Simulation summary

We ran HISS+SOC on CdHg2Zn2S5 in R3m and found that its electron effective mass m* is 0.16 m_0.
When AsSeBr in P63mc is calculated with rMS-RPBEl, the electron effective mass m* is 0.47 m_0.
When Cs2Mn3S4 in Ibam is calculated with r²SCAN+rVV10, the electron effective mass m* is 3.90 m_0.
When Cs2PdTeO6 in P-3m1 is calculated with r²SCAN, the electron effective mass m* is 4.33 m_0.
We ran r²SCAN+U on TiWO4 in Cmmm and found that its electron effective mass m* is 1.00 m_0.
We ran r²SCAN+rVV10 on C12H8INO2 in Fdd2 and found that its electron effective mass m* is 4.40 m_0.
We ran r²SCAN on HfSnPt2S8 in C2/c (remark: doubtful) and found that its electron effective mass m* is 0.47 m_0.
When MnFeCrO4 in P4_122 is calculated with r²SCAN+U, the electron effective mass m* is 23.00 m_0.
When Al6Se5S in P3m1 (+3% biaxial strain in the (0001) plane, other dimensions held) is calculated with PBEsol+D3, the electron effective mass m* is 0.52 m_0.
When Ca2Al3GaSe8 in Pm is calculated with r²SCAN (remark: doubtful), the electron effective mass m* is 0.63 m_0.
We ran r²SCAN+rVV10 on Tl2HgCl2 in Cmcm and found that its electron effective mass m* is 0.29 m_0.
When Ge2S3Br2 in P-1 is calculated with r²SCAN+rVV10, the electron effective mass m* is 1.10 m_0.